Simulation summary

Mg3Rh4Ga (space group #166) by DFT (r2SCAN) => rhodium 4d occupation number per atom 8.7, rhodium 4d band centre (filled states only, Fermi level at zero) -1.95 eV, gallium 4s occupation number per atom 1.2, gallium 4s band centre (filled states only, Fermi level at zero) -6.89 eV, gallium 4p occupation number per atom 2.4, gallium 4p band centre (filled states only, Fermi level at zero) -3.39 eV
RbIn2UBr8 (space group #10) by r2SCAN+rVV10 => uranium 5f occupation number per atom 2.9, uranium 5f band centre (filled states only, Fermi level at zero) -1.16 eV, bromine 4p occupation number per atom 5.3, bromine 4p band centre (filled states only, Fermi level at zero) -3.07 eV